When TiO2 (C2/m) is calculated with DFT (PBEsol), the lowest optical-branch frequency at the BZ center (negative for an imaginary mode) is 136.0 cm-1.

We ran DFT (r2SCAN) on CoSc3C4 (Immm) and found that its reflectivity at 450 nm is 42 %, its reflectivity at 550 nm is 44 %, its reflectivity at 633 nm is 46 % and its reflectivity at 650 nm is 46 %.

We ran DFT (r2SCAN) on NaHg2AlF8 (C2/m) and found that its electron effective mass is 0.59 m_0.

We ran Boltzmann equation in the hybrid HSE06, with Mg's mass set to 58.7 on NiMgO2 (P4/mmm) (temperature: 300, grain: 20, mass of: Mg, mass: 58.7) (remark: without scattering by spins) and found that its average lattice thermal conductivity at room temperature from the Boltzmann transport equation (HSE06, mass of one element changed) is 36.22 W/(m·K), its largest principal value of the HSE06 BTE lattice thermal conductivity tensor at room temperature after mass substitution on one element is 37.60 W/(m·K), its phonon thermal conductivity κph in the lowest-κ direction at room temperature, from the Boltzmann equation with the HSE06 hybrid functional and a modified mass for one element is 33.45 W/(m·K), its phonon thermal conductivity anisotropy (highest/lowest direction) at room temperature from the Boltzmann equation in HSE06, with mass substitution on one element is 1.12, its isotopically pure κ_lat at room temperature (orientational average, phonon BTE, HSE06, mass substitution on one element) is 37.58 W/(m·K) and its lattice thermal conductivity along the a axis at room temperature from the Boltzmann transport equation using HSE06, with the mass of one element altered is 37.60 W/(m·K).

When IrCo3Ti4 (R-3m) is calculated with DFT (r2SCAN), the mean Bader basin volume V_Bader of Ti is 9.6 Å³, the mean Bader basin volume V_Bader of Co is 16.1 Å³ and the mean Bader basin volume V_Bader of Ir is 23.6 Å³.

We ran DFT (r2SCAN) on Fe3Mn2 (C2/c) and found that its manganese electric field gradient (Vzz) is -1.65 ×10²¹ V/m², its electric field gradient asymmetry η at the manganese nucleus is 0.78, its unsigned quadrupole coupling constant (QCC) of Mn is 13.2 MHz and its Mn NQR frequency ν_NQR (highest line) is 3.61 MHz.

We ran r²SCAN with spin–orbit coupling on electrons in BaCaMgSb2 (Cmc21) (remark: The undoped crystal's own electrons and holes change the coefficient by 10 μV/K or more up to 10¹⁸ per cm³ at 600 K and up to 10¹⁹ at 900 K, and the second set's often at heavier doping and lower temperature too. Those values hang on the gap, and on giving electrons and holes the same relaxation time. r2SCAN usually makes a gap too narrow. HSE06 gives these bands a gap of 0.63 eV) and found that its largest ratio of power factor to scattering time at room temperature is 3.6 ×10¹⁰ W/(m K² s), its largest ratio of power factor to scattering time at 600 K is 10 ×10¹⁰ W/(m K² s) and its largest ratio of power factor to scattering time at 900 K is 21 ×10¹⁰ W/(m K² s).

When BiHf2As (P63/mmc) is calculated with DFT (r2SCAN), the heat of formation is -0.73 eV atom⁻¹.

We ran r²SCAN with spin–orbit coupling on electron transport in ZnBaOSe (Cmcm) and found that its thermoelectric power at room temperature and a carrier density of 1e+18 cm⁻³ is -376 uV/K, its thermoelectric power at room temperature and a carrier density of 1e+19 cm⁻³ is -203 uV/K and its thermoelectric power at room temperature and a carrier density of 1e+20 cm⁻³ is -77 uV/K.

We ran DFT (r2SCAN) on BaTiV2O8 (C2/m) and found that its theoretical smallest direct gap is 2.84 eV.

When C10H17NO3 (P21) is calculated with r²SCAN+rVV10, the density-of-states mass of conduction electrons is 1.1 m_0, the effective DOS Nc (T = 300 K) is 2.8e+19 cm^-3, the E_CB2 − E_CB1 is 0.43 eV, the hole effective mass is 9.2 m_0, the hole DOS mass mdh is 11 m_0 and the hole effective density of states (Nv) at room temperature is 8.7e+20 cm^-3.

We ran DFT (r2SCAN) on SnAl2Ga3La3O14 (P321) and found that its compression modulus is 139 GPa.